Simulation summary

r2SCAN+U gives tungsten oxide (WO2) in Fm-3m a nearest neighbours (W–O) of 2.15 Å.

r2SCAN+rVV10 gives C6H15SSb in P31c a nearest neighbours (C–H) of 1.09 Å, a nearest neighbours (C–Sb) of 2.14 Å and a nearest neighbours (Sb–S) of 2.28 Å.

r2SCAN+rVV10 predicts that Br1 Cl6 H1 Ru1 in C2 has a nearest neighbours (H–Cl) of 1.57 Å, a nearest neighbours (Ru–Cl) of 2.25 Å and a nearest neighbours (Br–Cl) of 2.39 Å.

r2SCAN+rVV10 gives Cs3KTe2 in P-4m2 a nearest neighbours (Cs–Te) of 3.72 Å and a nearest neighbours (K–Te) of 3.72 Å.

DFT-r2SCAN predicts that Gd2Si2O7 in P21/c has a nearest neighbours (Si–O) of 1.62 Å and a nearest neighbours (Gd–O) of 2.29 Å.

r2SCAN+U predicts that Ca1 Co1 Fe1 La1 O6 in Pc has a nearest neighbours (Co–O) of 1.90 Å, a nearest neighbours (Fe–O) of 1.97 Å, a nearest neighbours (Ca–O) of 2.38 Å and a nearest neighbours (La–O) of 2.42 Å.

DFT-r2SCAN predicts that magnesium oxide (MgO) in P63/mmc has a nearest neighbours (Mg–O) of 2.10 Å.

DFT-r2SCAN predicts that W2C in Pbcn has a nearest neighbours (W–C) of 2.10 Å.